With r2SCAN+U+rVV10, we obtain for NaAgMnCl6 in C2 a CBM effective mass of 19.00 m_0.

With DD-RSH-CAM, we obtain for Cr on Li's site in Li8PbO6 in R-3 (remark: further charges may be stable) a transition level ε(+/-) measured from the VBM of 4.24 eV, a transition level ε(+/-) measured down from the CBM of 1.62 eV, a transition level ε(-/3-) measured from the VBM of 5.09 eV and a transition level ε(-/3-) measured down from the CBM of 0.77 eV.

Calculations on the (100) face of Ga4Ca in I4/mmm (thickness t = 8.6 Å) with r2SCAN yield a density of states within about 0.2 eV of the Fermi energy of 0.376 states/eV per atom.

With r2SCAN, we obtain for Pd2Mg2Sr in I4/mmm a D(EF) of 0.34 per eV per atom.

Calculations on the Fm-3m K2Te (110)/Ia-3 In2O3 (110) interface with r2SCAN+rVV10 yield an interfacial work of separation of 0.82 J/m^2, a shortest nearest-neighbour distance across the interface of 2.58 Å and an interface dipole of -0.99 eV.

With r2SCAN, we obtain for TaCaSbO6 in P-31c a frequency of the most intense IR-active phonon of 465 cm⁻¹, a highest infrared intensity among the vibrational modes of 3102 km/mol, a total intensity of the IR-active modes of 7748 km/mol and a frequency of the highest polar LO mode of 715 cm⁻¹.

With r2SCAN shifted to the HSE06 gap, we obtain for HfCa7N6 in Ibam a calculated energy difference ΔE (absorption onset minus band gap) of 0.48 eV, an E_onset (direct absorption, α = 10/μm) of 3.36 eV, a direct optical absorption coefficient α at λ = 589 nm of 0.00 per μm and an ideal PCE at 0.5 μm absorber thickness (direct transitions only) of 9.6 %.

With r2SCAN+rVV10, we obtain for Tl3BiPo in P21/m an interband part of Im ε(ω) at a photon energy of 3 eV of 19 and an interband part of Im ε(ω) at a photon energy of 5 eV of 4.4.

With r2SCAN+U, we obtain for TaCeRa2O6 in C2/m an energy above hull (E_hull) of 0.0 meV per atom and a ρ of 8.72 g/cc.

With r2SCAN, we obtain for Sn3Hf5Ge in P6_3/mcm a plasma frequency ωp of 3.05 eV, a root-mean-square Fermi velocity of 4.27 ×10⁵ m/s, a ρλ of 23.9 ×10⁻¹⁶ Ω m², a lowest free-carrier plasma energy of 2.49 eV, a max. plasma freq. of 3.94 eV and a resistivity–mean free path product along the best axis of 15.8 ×10⁻¹⁶ Ω m².

Calculations on TaW3Mo2 in P4/mmm with HISS yield a density of states within about 0.4 eV of the Fermi energy of 0.317 states/eV per atom.

With r2SCAN, we obtain for Al9Co2Sr in P6/mmm an average volume per atom of 17.3 Å3/atom.

With r2SCAN, we obtain for HfGeN2O in I4mm an average volume per atom of 15.2 Å3/atom.

With r2SCAN+SOC, we obtain for Al2BaTe4 in P4/nbm an undoped conductivity σ along lattice vector a divided by scattering time τ at 900 K of 0.00010 ×10¹⁸ per Ω m s and an intrinsic electrical conductivity in the c direction divided by the relaxation time at 900 K of 0.00013 ×10¹⁸ per Ω m s.

Calculations on BaPbC2O6 in C2/c with r2SCAN yield a number of electrons in occupied 5p states per Ba atom of 6.0, a barium 5p band centre (filled states only, valence band top at zero) of -10.62 eV, a number of electrons in occupied 6s states per Pb atom of 1.9, a lead 6s band centre (filled states only, valence band top at zero) of -4.97 eV, a number of electrons in occupied 6p states per Pb atom of 0.8 and a lead 6p band centre (filled states only, valence band top at zero) of -3.98 eV.

Calculations on InCuNi4 in F-43m with MACE-MPA-0 (machine-learned potential) yield a compression modulus of 149 GPa.

Calculations on Al in place of Si at the interface of MoSi2(110) on Si(111) (0.49×10¹⁴ per cm²) with r2SCAN (remark: the contact is strongly strained; an idealized interface; this method failed its lab check) yield an energy of segregation from the silicon interior to the interface of -1.03 eV and an E_seg (relative to bulk MoSi2) of -0.15 eV.

Calculations on free holes in ZnCa3O4 in Pmn2_1 with r2SCAN+SOC yield a Seebeck coefficient α for a doping density of 1e+18/cm³ at 900 K of 803 μV K⁻¹, a Seebeck coefficient α for a doping density of 1e+19/cm³ at 900 K of 604 μV K⁻¹, a Seebeck coefficient α for a doping density of 1e+20/cm³ at 900 K of 406 μV K⁻¹ and a Seebeck coefficient α for a doping density of 1e+21/cm³ at 900 K of 202 μV K⁻¹.

Calculations on Ce2Br5Cl in Pm with r2SCAN+U yield an average volume per atom of 30.5 Å3/atom.

With r2SCAN, we obtain for AgCaF4 in I4/mcm a modulus of rigidity of 35.2 GPa, a modulus of elasticity of 92.2 GPa, a Poisson ratio (ν) of 0.31, a ρ of 4.54 g/cc, a bulk modulus (K) of 80.4 GPa and a universal elastic anisotropy index of 0.06.

Calculations on SrYZn4 in P6/mmm with r2SCAN yield a zz component of the Zn electric-field-gradient tensor in its principal axis system of 7.36 ×10²¹ V/m², an asymmetry parameter of the electric field gradient at Zn of 0.00, a modulus of the zinc nuclear quadrupole coupling e²Qq/h of 21.7 MHz and a highest NQR transition frequency for Zn of 6.52 MHz.

With r2SCAN+rVV10, we obtain for Bi2Sr3Se6 in R-3m (remark: without LO-TO splitting) a top zone-centre optical mode of 203 cm⁻¹.

With evGW0@r2SCAN, we obtain for PbSn2SiO8 in Imm2 a calculated minimum direct energy gap of 2.030 eV.

Calculations on Ga4As3P in P-43m (for T = 600 K) with r2SCAN yield a frequency below which phonons contribute 50% of κL of 52 cm⁻¹ and a frequency below which phonons contribute 90% of κL of 116 cm⁻¹.

With HSE06, we obtain for Mg2Pt4AlSi3 in P-4m2 a density of states within about 0.4 eV of the Fermi energy of 0.338 states/eV per atom.

With r2SCAN+U, we obtain for Li2MnAsO7C in P2_1/m a number of electrons in occupied 4p states per As atom of 1.2, an arsenic 4p band centre (filled states only, valence band top at zero) of -5.86 eV, a number of electrons in occupied 2p states per O atom of 4.9 and an oxygen 2p band centre (filled states only, valence band top at zero) of -3.64 eV.

Calculations on NbTaTi2 in P2_1/m ((2,2) superlattice) with r2SCAN+SOC yield a density of states within about 0.4 eV of the Fermi energy of 1.355 states/eV per atom.

Calculations on amorphous Sn0.52Si0.26Zn0.22O1.78 with r2SCAN+rVV10 (remark: a learned potential made the glass) yield a high-frequency relative permittivity (ε∞) of 3.57 and a static relative permittivity of 11.6.

With r2SCAN, we obtain for TiRu5Si4 in P4/mmm an average volume per atom of 12.8 Å3/atom.

Calculations on CdBiI in P2_1/m with r2SCAN+rVV10 yield a zz component of the I electric-field-gradient tensor in its principal axis system of -4.52 ×10²¹ V/m², an asymmetry parameter of the electric field gradient at I of 0.83, a modulus of the iodine nuclear quadrupole coupling e²Qq/h of 75.2 MHz and a highest NQR transition frequency for I of 20.5 MHz.

Calculations on the (320) face of β-silver gallium oxide with r2SCAN (remark: may be polar) yield a γ_surf of 1.03 J/m^2.

With r2SCAN, we obtain for Pd4PtIn5 in P4/mmm a C11 of 156 GPa, a C12 of 131 GPa, a C13 of 129 GPa, a C33 of 159 GPa, a C44 of 55.4 GPa and a C66 of 55.2 GPa.